Computed values

Compound  Symmetry  Method  Result
cubic perovskite CsHgF3  Pm-3m  PET-MAD-S 1.6 (machine-learned potential)  unit-cell volume (Z = 1) 96.47 Å³
K2CsOI  P4/mmm  DFT (r2SCAN)  cell volume V 170.2 Å³; number of formula units Z 1; volume per atom 34.04 Å³